formula  space group  system  functional  remark  surface formation energy [J/m2]
MoMnGaC  #164  (11-20) surface, 7.4 Å film  GGA-PBEsol  -  2.41
SnSb4As3  #164  (0001) surface  r2SCAN meta-GGA  -  0.07
Hf5Sb3  #193  (10-11) surface  r2SCAN meta-GGA  -  1.21
Tutton salt Cs2Cr(SO4)2·6H2O  -  (10-2) surface, 2 H termination above O  r2SCAN+U  -  0.21
Mo3B2  #127  (100) surface, Mo termination above B  r2SCAN meta-GGA  -  3.25
ordered Bi2Te2.5S0.5  #8  (010) surface  r2SCAN+D4  -  0.53
Tl5SrTiVS8  #3  (100) surface  r2SCAN+rVV10  -  0.34
DyZn  Pm-3m  (100) surface  r2SCAN meta-GGA  -  1.40
Cu8Se  #139  (100) surface, 3.9 Å film  PET-MAD-S 1.6 (machine-learned potential)  -  1.65
Hg3SeS2  Cc  (010) surface  r2SCAN+rVV10  -  0.31
Hf3TiSi4O16  P-4m2  (332) surface  r2SCAN meta-GGA  -  2.18
TaMn  #221  (110) surface, 6.4 Å film  r2SCAN+SOC  -  2.87
ZrTiN  Pmn21  (100) surface, 7.9 Å film  r2SCAN meta-GGA  -  2.39
ZrTa3Ga2  #42  (110) surface, 6.7 Å film  BEEF-vdW  doubtful: it includes the strain energy of another functional's geometry  2.25
Hf4AlC2Se  P-6m2  (11-20) surface, 5.0 Å film  MACE-MPA-0 (machine-learned potential)  -  1.93
cation-ordered orthorhombic zinc titanium nitride  -  (010) surface  r2SCAN meta-GGA  -  1.79